Simulation summary

## trigonal Sc5Zr11HgB30Bi [P3m1]
DFT-r2SCAN results
formation enthalpy: -0.96 eV per atom

## monoclinic TaPt2Se4STe [Cm]
DFT (LDA) results
remark: doubtful: it includes the strain energy of another functional's geometry
formation enthalpy: -0.46 eV per atom

## La4ZnC [C2/c]
DFT-r2SCAN results
formation enthalpy: -0.14 eV per atom

## rhombohedral AlGeSe [R-3m]
DFT-r2SCAN results
formation enthalpy: -0.59 eV per atom

## cubic perovskite BaBiO3
WC results
formation enthalpy: -1.81 eV per atom

## ZrTaNb [Imma]
DFT-r2SCAN results
formation enthalpy: 0.07 eV per atom

## monoclinic In2P2S6 [Pc]
r2SCAN+rVV10 results
formation enthalpy: -0.41 eV per atom

## monoclinic BiSbSe3 [Cm]
r2SCAN+D3(BJ) results
formation enthalpy: -0.35 eV per atom

## CsScO2 [P63/mmc]
DFT (LDA) results
formation enthalpy: -2.98 eV per atom

## beta-LiPb
DFT-r2SCAN results
formation enthalpy: -0.32 eV per atom
measured: formation enthalpy = -61.2 kJ/mol (β-brass type, 298 K)

## rhombohedral Ca2TaHfO6 [R3]
DFT-r2SCAN results
formation enthalpy: -3.38 eV per atom

## Nb2IrCo3 [R-3m]
RPA@r2SCAN results
formation enthalpy: -0.21 eV per atom